Formula & Space group & Theory & Remark & Formation energy [eV per atom] & experiment \\
\hline
CuInCr4Te8 & F-43m & r2SCAN+rVV10 & - & -0.42 & - \\
Hf2Sn3S10 & P-3m1 & LDA & doubtful: it includes the strain energy of another functional's geometry & -0.99 & - \\
Zn2Cd3Hg3Se2Te6 & P1 & MACE-MPA-0 (machine-learned potential) & - & -0.40 & - \\
RbCdSbBr3Cl3 & P1 & PET-OMAD-S (machine-learned potential) & - & -1.16 & - \\
C8H2O4Br4 & C2/m & r2SCAN+rVV10 & - & -0.33 & - \\
Ti2VO6 & P21/c & r2SCAN+U & - & -3.01 & - \\
Mg3BeS2Se2 & R3m & PET-MAD-S 1.6 (machine-learned potential) & - & -1.35 & - \\
Re3Si4 & I4/mmm & PBEsol & - & -0.35 & - \\
CuPt3 & Pmmm & LDA & - & -0.05 & - \\
Cu2InGaSe4 & I-42m & r2SCAN+SOC & - & -0.56 & - \\
K2TlGdI6 & R3 & r2SCAN+rVV10 & - & -1.43 & - \\
beta-RuP4 & - & vdW-DF3-opt2 & - & -0.48 & - \\
sodalite-type Li4Be3(PO4)3Br & - & r2SCAN & - & -2.65 & - \\
anatase TiO2 & I41/amd & MACE-MPA-0 (machine-learned potential) & - & -3.21 & formation enthalpy = -939.7 kJ/mol (anatase, 298 K) \\
Nb4MnAlSi2 & I4/mcm & r2SCAN & - & -0.51 & - \\
Y4AgZn3 & R-3m & r2SCAN & - & -0.37 & - \\
Hf3ZrSeTe7 & Cm & r2SCAN+rVV10 & doubtful: it includes the strain energy of another functional's geometry & -1.06 & - \\
Y2NiGe & Amm2 & HSE06 & - & -0.75 & - \\
Mg8PtAu2 & C2/m & r2SCAN & - & -0.50 & - \\
SmBS3 & Pna21 & r2SCAN & - & -1.46 & - \\
C4H12Cu3N20 & P-1 & r2SCAN+rVV10 & - & 0.22 & - \\
Ba3AlN3 & C2/m & HSE06 & - & -0.68 & - \\
CsScTe2 & Ama2 & WC & doubtful: it includes the strain energy of another functional's geometry & -1.10 & - \\
ZrSi4C3Ge2 & Imm2 & LDA & - & 0.08 & - \\
RbCuHfSe3 & P21/m & r2SCAN & - & -1.30 & - \\
Nb9W & P21/m & r2SCAN & - & -0.01 & - \\
Ba3As2P & P-62m & PBEsol & - & -1.07 & - \\
MgGaScSe2Te2 & C2 & PBEsol & - & -0.81 & - \\
Ti3Co2Ga3 & P-62m & MACE-MPA-0 (machine-learned potential) & - & -0.50 & - \\
K4Ge9O20 & I41/a & r2SCAN & - & -1.92 & - \\
Hf3GeSi5 & Cmcm & r2SCAN & - & -0.55 & - \\
MgAl2O4 & P3m1 & r2SCAN & - & -3.25 & MgAl2O4 (spinel, Fd-3m): formation enthalpy = -3.4041 eV/atom (298.15 K, about 15% inversion) \\